DFT results

When Li6Hf2ZrN6 [P-31m] is calculated with DFT (r2SCAN), the hole mass (in the ab plane) is 0.44 m_e and the hole mass (along c) is 3.2 m_e.
When Ba2CdAs2 [Cmc2_1] is calculated with r2SCAN+rVV10, the hole mass (along a) is 0.24 m_e, the hole mass (along b) is 0.75 m_e and the hole mass (along c) is 1.2 m_e.
When (NH4)2CrF5·6H2O [P-3c1] is calculated with r2SCAN+U+rVV10, the hole mass (along c) is 6.0 m_e.
When U2H2IBr3 [P3m1] is calculated with r2SCAN+rVV10, the hole mass (in the ab plane) is 22 m_e.
When Pr2(HPO3)3·H2O [P2_1/c] is calculated with DFT (r2SCAN), the hole mass (at 8° from a) is 19 m_e and the hole mass (along b) is 20 m_e.
When YAuSnS3 [Pnma] is calculated with DFT (r2SCAN), the hole mass (along a) is 0.40 m_e, the hole mass (along c) is 0.66 m_e and the hole mass (along b) is 1.1 m_e.
When FrCmO2 [P6_3/mmc] is calculated with DFT (r2SCAN), the hole mass (in the ab plane) is 6.2 m_e.
When Na2FeGeS4 [I-4] is calculated with DFT (r2SCAN), the hole mass (in the ab plane) is 2.6 m_e and the hole mass (along c) is 1.9 m_e.
When MgSn(SO4)2 [C2/m] is calculated with DFT (r2SCAN), the hole mass (at 8° from c) is 1.6 m_e, the hole mass (along b) is 1.7 m_e and the hole mass (at 8° from the normal to the bc plane) is 8.1 m_e.
We ran r2SCAN+rVV10 on Tl2Ag2UTe4 [C2/m] and found that its hole mass (along b) is 0.62 m_e, its hole mass (at 3° from a) is 4.2 m_e and its hole mass (at 3° from the normal to the ab plane) is 9.0 m_e.
We ran DFT (r2SCAN) on SrBiSbO6 [P-31c] and found that its hole mass (in the ab plane) is 8.0 m_e and its hole mass (along c) is 3.3 m_e.
When RbLiZnS2 [I-4m2] is calculated with DFT (r2SCAN), the hole mass (in the ab plane) is 1.6 m_e and the hole mass (along c) is 3.1 m_e.
We ran DFT (r2SCAN) on KNaReH9 [Pnma] and found that its hole mass (along b) is 8.9 m_e, its hole mass (along c) is 16 m_e and its hole mass (along a) is 17 m_e.
We ran DFT (r2SCAN) on beta-C2S [P2_1/c] and found that its hole mass (at 4° from a) is 5.5 m_e and its hole mass (along b) is 13 m_e.
When PbLa2S4 [I-42d] is calculated with DFT (r2SCAN), the hole mass (in the ab plane) is 1.0 m_e and the hole mass (along c) is 14 m_e.
When HgI3 [C2] is calculated with r2SCAN+rVV10, the hole mass (at 4° from c) is 0.78 m_e, the hole mass (at 4° from the normal to the bc plane) is 2.2 m_e and the hole mass (along b) is 4.2 m_e.